In6Se7 (indium selenide) [#11]; r2SCAN+rVV10; CV,m at 50 K: 152 J/(mol K); CV,m at 100 K: 252 J/(mol K); CV,m at 200 K: 303 J/(mol K); CV,m at 298 K: 315 J/(mol K); CV,m at 600 K: 321 J/(mol K); CV,m at 1000 K: 324 J/(mol K)
Sr2CuIn7 [P-4m2]; DFT (r2SCAN); energy above the hull (EAH): 51 meV per atom; cohesive energy (E_coh): 2.78 eV/atom; density of states at the Fermi level: 0.26 per eV per atom; bare electronic specific heat coefficient γ: 6.0 mJ/(mol K²); crystallographic density Dx: 6.38 g/cc
Ca2CuO3 [Immm]; PET-OMAD-S (machine-learned potential); wavenumber of the lowest-lying optical phonon at the Brillouin zone centre (negative if imaginary): 162.5 cm⁻¹; isotropically averaged linear thermal expansion coefficient (TEC) at 300 K: 13.85 ppm/K; Grüneisen constant γ at 300 K: 1.657; constant-pressure heat capacity at 300 K: 128.16 J/(mol K); entropy S at T = 298.15 K: 129.90 J/(mol K)
π-terbium orthoborate (TbBO3) [#15]; r2SCAN, quasi-harmonic to first order, at constant pressure, with the electrons' part, if any; heat capacity at constant pressure at 300 K (r2SCAN): 80.0 J/(mol K)